Sc₆SnAs₃P₂ (C2/m) by r2SCAN => energy above hull 77 meV/atom, cohesive energy 4.97 eV/atom, states at Fermi level 0.22 per eV per atom, unenhanced Sommerfeld coefficient 6.4 mJ/(mol K²), density 4.51 g/cm³, formation energy with spin-orbit coupling -1.401 eV/atom
Zr3CoIr2Ga2Al (Amm2) by r2SCAN => energy above hull 17 meV/atom, cohesive energy 5.85 eV/atom, states at Fermi level 0.47 per eV per atom, unenhanced Sommerfeld coefficient 9.90 mJ/(mol K²), density 9.80 g/cm³, formation energy with spin-orbit coupling -0.814 eV/atom
Au₈InSb₄ (P-1) by r2SCAN => energy above hull 59 meV/atom, cohesive energy 3.09 eV/atom, states at Fermi level 0.36 per eV per atom, unenhanced Sommerfeld coefficient 11.2 mJ/(mol K²), density 12.44 g/cm³, formation energy with spin-orbit coupling -0.011 eV/atom
Y₃Ag₂Zn₉ (Immm) by r2SCAN => energy above hull 6 meV/atom, cohesive energy 2.60 eV/atom, states at Fermi level 0.43 per eV per atom, unenhanced Sommerfeld coefficient 14.1 mJ/(mol K²), density 7.09 g/cm³
Co3RhIr12 (P4/mmm) by r2SCAN => energy above hull 36 meV/atom, cohesive energy 6.54 eV/atom, states at Fermi level 0.85 per eV per atom, unenhanced Sommerfeld coefficient 32.2 mJ/(mol K²), density 19.63 g/cm³, formation energy with spin-orbit coupling 0.016 eV/atom
NbRuTe₂ (P2₁/c) by r2SCAN+rVV10 => energy above hull 94 meV/atom, cohesive energy 4.98 eV/atom, states at Fermi level 0.84 per eV per atom, unenhanced Sommerfeld coefficient 7.92 mJ/(mol K²), density 7.81 g/cm³, formation energy with spin-orbit coupling -0.351 eV/atom
LaMgCu₂Ge₂ (P-3m1) by r2SCAN => energy above hull 12 meV/atom, cohesive energy 4.06 eV/atom, states at Fermi level 0.37 per eV per atom, unenhanced Sommerfeld coefficient 5.28 mJ/(mol K²), density 6.53 g/cm³
Sc₂Mn₃Si (C2) by r2SCAN => energy above hull 47 meV/atom, cohesive energy 4.10 eV/atom, states at Fermi level 0.77 per eV per atom, unenhanced Sommerfeld coefficient 10.92 mJ/(mol K²), density 4.76 g/cm³
Mn2Ni3Pt3 (Pmmm) by r2SCAN => energy above hull 20 meV/atom, cohesive energy 5.09 eV/atom, states at Fermi level 0.52 per eV per atom, unenhanced Sommerfeld coefficient 9.76 mJ/(mol K²), density 13.7 g/cm³, formation energy with spin-orbit coupling -0.396 eV/atom
LaNb2N3 (Immm) by r2SCAN => energy above hull 23 meV/atom, cohesive energy 6.60 eV/atom, states at Fermi level 0.39 per eV per atom, unenhanced Sommerfeld coefficient 5.58 mJ/(mol K²), density 7.71 g/cm³
GaCrSnO₆ (P4₂nm) by r2SCAN+U => energy above hull 123 meV/atom, states at Fermi level 0.03 per eV per atom, unenhanced Sommerfeld coefficient 0.63 mJ/(mol K²), density 5.96 g/cm³, formation energy with spin-orbit coupling -1.830 eV/atom
Zr₂Nb₄Au₃C₃ (C2/c) by r2SCAN => energy above hull 62 meV/atom, cohesive energy 6.46 eV/atom, states at Fermi level 0.57 per eV per atom, unenhanced Sommerfeld coefficient 16.1 mJ/(mol K²), density 10.5 g/cm³, formation energy with spin-orbit coupling -0.627 eV/atom
NiSe₄ (P2₁/c) by r2SCAN+rVV10 => energy above hull 77 meV/atom, cohesive energy 3.27 eV/atom, states at Fermi level 0.50 per eV per atom, unenhanced Sommerfeld coefficient 5.90 mJ/(mol K²), density 5.82 g/cm³
Y₈C₃Se₃S (R-3m) by r2SCAN => energy above hull 10 meV/atom, cohesive energy 5.86 eV/atom, states at Fermi level 0.32 per eV per atom, unenhanced Sommerfeld coefficient 11.4 mJ/(mol K²), density 5.25 g/cm³
Fe₇InN₂ (Fm-3m) by r2SCAN => energy above hull 80 meV/atom, cohesive energy 4.46 eV/atom, states at Fermi level 0.68 per eV per atom, unenhanced Sommerfeld coefficient 16.1 mJ/(mol K²), density 7.78 g/cm³
EuRhAl4Si2 (P4/mmm) by r2SCAN => energy above hull 0.0 meV/atom, cohesive energy 4.55 eV/atom, states at Fermi level 0.28 per eV per atom, unenhanced Sommerfeld coefficient 5.20 mJ/(mol K²), density 4.86 g/cm³